DFT results

cuprous selenide (Cu2Se) (#12) was studied in rVV10 (remark: doubtful), where its lattice parameter c equals 6.954 Å.
SrCu2Te2 (#139) (uniaxial [100] strain of +2.4%) was studied in DFT-HSE06, where its lattice parameter c equals 14.07 Å, its mass per unit volume equals 6.210 g cm⁻³, its ⟨dNN⟩ equals 2.846 Å, its minimum distance from Cu to its nearest neighbors equals 2.678 Å, its longest Cu–X distance (X = first-shell neighbor) equals 2.989 Å and its average strain perpendicular to the loading direction equals -0.410 %.
Within DFT-r2SCAN, Rb2HgGeSe4 (#121) (biaxial ε∥ = -1.5%, (100) plane) is found to have a lattice parameter c of 6.888 Å, a mass per unit volume of 5.342 g cm⁻³, a ⟨dNN⟩ of 2.687 Å, a minimum distance from Hg to its nearest neighbors of 2.709 Å, a longest Hg–X distance (X = first-shell neighbor) of 2.709 Å and a strain component in the direction normal to (100) of 0.909 %.
MnGaGe (#129) (uniaxial [100] strain of -1.6%) was studied in DFT-r2SCAN, where its lattice parameter c equals 5.906 Å, its mass per unit volume equals 6.978 g cm⁻³, its ⟨dNN⟩ equals 2.517 Å, its minimum distance from Ga to its nearest neighbors equals 2.484 Å, its longest Ga–X distance (X = first-shell neighbor) equals 2.821 Å and its average strain perpendicular to the loading direction equals 0.231 %. In the lab, unstrained MnGaGe (Cu2Sb type, P4/nmm) shows a = 3.963, c = 5.895 Å.